Computed values

Within r2SCAN meta-GGA, tetragonal barium copper oxide BaCu2O4 (space group I4_1/a, tetragonal) is found to have an electron Fröhlich coupling constant of 3.05, a binding energy of the electron polaron of 105 meV and an average LO phonon energy of 33 meV.

monoclinic Sc6Bi2Sb3Te (space group C2/m, monoclinic) was studied in r2SCAN+rVV10, where its N_3d(E_F) of Sc in states/(eV·Sc atom) equals 0.39, its N_6s(E_F) of Bi in states/(eV·Bi atom) equals 0.001, its N_6p(E_F) of Bi in states/(eV·Bi atom) equals 0.081, its N_5s(E_F) of Sb in states/(eV·Sb atom) equals 0.001, its N_5p(E_F) of Sb in states/(eV·Sb atom) equals 0.063 and its N_5s(E_F) of Te in states/(eV·Te atom) equals 0.002.

orthorhombic yttrium scandium indium nitride YSc2InN4 (space group Pmmm, orthorhombic) (+0.75% equibiaxial strain in (010)) was studied in sX-LDA, where its calculated lowest direct bandgap equals 1.517 eV.

La4InSnN (space group Cmcm) was studied in r2SCAN meta-GGA, where its reflectivity (450 nm) equals 40 %, its reflectivity (550 nm) equals 42 %, its reflectivity (633 nm) equals 44 % and its reflectivity (650 nm) equals 44 %.

Within r2SCAN meta-GGA, tetragonal aluminum titanium nitride AlTi4N5 (space group I4/mmm, tetragonal) is found to have a formation energy per atom of -1.79 eV/atom.

Within HSE06+SOC, electron transport in orthorhombic CZTS (space group Pmn2_1, orthorhombic) is found to have a S (300 K, doping 1e+18 cm⁻³) of -280 μV K⁻¹, a S (300 K, doping 1e+19 cm⁻³) of -113 μV K⁻¹ and a S (300 K, doping 1e+20 cm⁻³) of -32 μV K⁻¹.

Fm-3m MgS(100) on P63mc AlN(11-20) was studied in r2SCAN+rVV10 with HSE06 band edges, where its valence band offset ΔE_v (positive if lower in AlN) equals 0.341 eV and its conduction band offset ΔE_c (positive if lower in AlN) equals -1.47 eV.

Within r2SCAN meta-GGA, orthorhombic barium indium aluminum silicide BaInAlSi (space group Amm2, orthorhombic) is found to have a formation energy per atom of -0.37 eV/atom.

Within DFT (PBEsol), tetragonal Hf2RhAu intermetallic (space group P4/mmm, tetragonal) is found to have a density of states N(E) averaged over approximately E_F ± 0.2 eV of 0.815 states/eV per atom, a Fermi velocity averaged over the Fermi surface of 4.404 10⁵ m/s, a G_VRH of 28.97 GPa, a VRH Young's modulus of 82.17 GPa, a second-order elastic constant C11 of 175.3 GPa and a second-order elastic constant C12 of 149.8 GPa.

CoNiCd2 (space group P4/mmm) was studied in r2SCAN meta-GGA (remark: without LO-TO splitting), where its highest optical phonon frequency at Γ equals 210 cm-1.

Within r2SCAN+rVV10, the (001) surface of Cu2ZnSiTe2S2 (space group Fmm2) (remark: may be polar) is found to have a surface formation energy of 0.61 J/m2.

Within r2SCAN+rVV10 with HSE06 band edges, a Sb_Mo center in epsilon-molybdenum trioxide is found to have a no. of unpaired electrons for defect charge +3 of 0.00, a no. of unpaired electrons for defect charge +2 of 1, a no. of unpaired electrons for defect charge +1 of 0.00, a no. of unpaired electrons for defect charge 0 of 1 and a no. of unpaired electrons for defect charge -1 of 0.00.